DFT results

Pd5Sn in C2/m / PBEsol / unit-cell volume (Z = 2) 183.3 Å³
CaB12 in #225 / PBE / unit-cell volume 424.3 Å³ / number of atoms in the cell 52
Be4Ni5P in #12 / r²SCAN / unit-cell volume 182.2 Å³ / number of formula units Z 2
Zn2SSe in #156 / Stillinger-Weber (force field) / unit-cell volume 170.6 Å³ / number of formula units Z 2 / volume per atom 21.32 Å³
Fe2Pt2Ni3 in C2/m / MACE-MPA-0 (machine-learned potential) / unit-cell volume (14 atoms) 181.3 Å³
InSc2N3 in #123 / PBEsol / unit-cell volume (Z = 2) 139.8 Å³ / volume per atom 11.65 Å³
TaNi6Al in P63/mmc / r²SCAN / unit-cell volume 183.0 Å³ / number of atoms in the cell 16
NbTaNa2O6 in #146 / SevenNet-l3i5 (machine-learned potential) / unit-cell volume (hexagonal axes) 372.1 Å³ / number of atoms in the cell 30
RuScP in #189 / PBE / unit-cell volume (9 atoms) 135.4 Å³
BiSbSe3 in Cm / PBE+D3(BJ) / unit-cell volume (Z = 4) 534.8 Å³
gamma AlTi / PBEsol / unit-cell volume (Z = 1) 31.60 Å³
diamond cubic Si in Fd-3m / HSE06 / unit-cell volume (8 atoms) 160.4 Å³ / volume per atom 20.05 Å³
RbP3 in #140 / LDA / unit-cell volume (Z = 4) 475.2 Å³
Re2C in #194 / PBEsol / unit-cell volume 68.34 Å³ / number of formula units Z 2
YLaO2 in #166 / r²SCAN / unit-cell volume (hexagonal axes) 250.7 Å³ / number of atoms in the cell 12
Al5GaP5Sb in #156 / mBEEF / unit-cell volume (Z = 1) 260.7 Å³ / volume per atom 21.73 Å³
CdGeP2 chalcopyrite / LDA / unit-cell volume (Z = 4) 344.3 Å³
SnCuAc in #194 / r²SCAN / unit-cell volume (Z = 2) 164.3 Å³
α-Al / r²SCAN+rVV10 / unit-cell volume (4 atoms) 63.23 Å³
B2 ZnSc / MS0 / unit-cell volume 37.38 Å³ / number of atoms in the cell 2
ZrTi2VN4 in R-3m / MACE-MPA-0 (machine-learned potential) / unit-cell volume (hexagonal axes, 24 atoms) 239.8 Å³
InGd3O6 in #206 / r²SCAN / unit-cell volume 1209 Å³ / number of formula units Z 8
wurtzite CuI in P63mc / LDA / unit-cell volume (4 atoms) 102.2 Å³
GaRuMg in #47 / optB88-vdW / unit-cell volume (3 atoms) 54.96 Å³
Sr3TeO4I2 in Amm2 / r²SCAN / unit-cell volume (Z = 2) 466.4 Å³
TiHf2S4Se2 in #156 / PET-MAD-S 1.6+D3(BJ) (machine-learned potential) / unit-cell volume (Z = 1) 199.1 Å³ / volume per atom 22.13 Å³
OsOBr2 in #71 / LDA / unit-cell volume (8 atoms) 153.1 Å³ / volume per atom 19.13 Å³
AlGa3N4 in #8 / B3LYP / unit-cell volume (16 atoms) 182.2 Å³ / volume per atom 11.39 Å³
LiPO3 in #9 / r²SCAN+rVV10 / unit-cell volume 270.0 Å³ / number of formula units Z 4
Sr4In3Al in Pmm2 / BEEF-vdW / unit-cell volume (8 atoms) 283.9 Å³ / volume per atom 35.49 Å³
Ga6LaCa2 in #191 / PBEsol / unit-cell volume 203.0 Å³ / number of formula units Z 1
epsilon-InSe / r²SCAN+D3(BJ)-ATM / unit-cell volume (Z = 4) 238.0 Å³